Computed values

formula & space group & system & theory & result \\
\hline
Sr$_{2}$PdSb$_{2}$ & C2/m, no. 12 & (010) face, Sr$_{2}$PdSb$_{2}$ termination above Sr$_{2}$PdSb$_{2}$ & r²SCAN+rVV10 & vertical relaxation of surface palladium (negative towards the centre of the slab) -0.32 angstrom \\
hexagonal antiperovskite Ba$_{3}$BiN & - & (11$\bar{2}$0) face, Ba termination above BaBiN & r²SCAN+rVV10 & vertical relaxation of surface barium (negative towards the centre of the slab) -0.24 angstrom \\
Sc$_{3}$Bi$_{2}$Te & C2/m, no. 12 & (10$\bar{1}$) face, Sc$_{3}$Bi$_{2}$Te termination above Sc$_{3}$Bi$_{2}$Te & r²SCAN+rVV10 & vertical relaxation of surface scandium (negative towards the centre of the slab) -0.24 angstrom; vertical relaxation of surface bismuth (negative towards the centre of the slab) 0.25 angstrom; vertical relaxation of surface tellurium (negative towards the centre of the slab) 0.12 angstrom \\
rock-salt tin monoarsenide & - & (110) face, SnAs termination above SnAs & r2SCAN & vertical relaxation of surface tin (negative towards the centre of the slab) -0.17 angstrom; vertical relaxation of surface arsenic (negative towards the centre of the slab) 0.14 angstrom \\
orthorhombic La-4310 & Cmce, no. 64 & (010) face, O termination above La & r2SCAN & vertical relaxation of surface oxygen (negative towards the centre of the slab) -0.04 angstrom \\
CaNi(CO3)2 & R-3 & (01-12) surface, ending in C over O & r²SCAN+U & vertical relaxation of surface carbon (negative towards the centre of the slab) -0.58 angstrom \\
Al$_{5}$C$_{3}$N & P6$_{3}$mc, no. 186 & (21$\bar{3}$0) face, Al$_{3}$CN termination above Al$_{4}$C$_{4}$ & r2SCAN & vertical relaxation of surface carbon (negative towards the centre of the slab) 0.19 angstrom; vertical relaxation of surface nitrogen (negative towards the centre of the slab) -0.35 angstrom \\
La2Fe2Si2C & C2/m & (001) surface, ending in La over Si & r2SCAN & vertical relaxation of surface lanthanum (negative towards the centre of the slab) -0.05 angstrom \\
lanthanum zirconium oxide (La$_{2}$Zr$_{2}$O$_{7}$) & C2/m, no. 12 & (110) face, O termination above O and La & r2SCAN & vertical relaxation of surface oxygen (negative towards the centre of the slab) -0.19 angstrom \\
ScIrGe & Pnma, no. 62 & (001) face, Sc termination above Ge & r2SCAN & vertical relaxation of surface scandium (negative towards the centre of the slab) -0.21 angstrom \\
HfVF$_{6}$ & C2/m, no. 12 & (11$\bar{1}$) face, a half layer of F termination above F, HfVF$_{2}$, F, 2 F and F & r²SCAN+U & vertical relaxation of surface fluorine (negative towards the centre of the slab) -0.02 angstrom \\
V4GaAlN2 & P-6m2 & (0001) surface, ending in half a plane of Ga over V & r2SCAN & vertical relaxation of surface gallium (negative towards the centre of the slab) -0.10 angstrom \\